Computed values

Within r2SCAN+rVV10, orthorhombic SrAu2SiS4 (space group #23) (remark: has imaginary modes; without LO-TO splitting) is found to have an ω_max(Γ) of 506 cm-1.
Within r2SCAN, tetragonal Rb2ScSi4O10F (space group #87) is found to have a F_vib(50 K) of 84 meV atom⁻¹, a F_vib(100 K) of 82 meV atom⁻¹, a F_vib(200 K) of 73 meV atom⁻¹, a F_vib(298 K) of 56 meV atom⁻¹, a F_vib(600 K) of -27 meV atom⁻¹ and a F_vib(1000 K) of -189 meV atom⁻¹.